DFT results

When BaMgPd2Ga2 (space group P-3m1) is calculated with r2SCAN (remark: metallic, and in good metals electrons carry most of the heat), the K/G is 2.24, the longitudinal sound velocity is 3.93 km/s, the speed of sound (transverse waves) is 2.08 km/s, the average elastic wave velocity vm is 2.32 km/s, the Debye characteristic temperature is 247 K and the κL,min is 0.58 W/m·K.